Calculated properties

1. monoclinic Sc₄N₂O₃ (space group C2/m, no. 12): r2SCAN lowest optical phonon frequency at Γ (imaginary shown as negative) 148.8 cm⁻¹, κl,avg (300 K) 10.75 W/mK, average κL at 300 K (isotopically pure) 10.75 W/mK
2. LaZrCo2Pb2 (space group P-3m1): PBEsol lowest optical phonon frequency at Γ (imaginary shown as negative) 88.52 cm⁻¹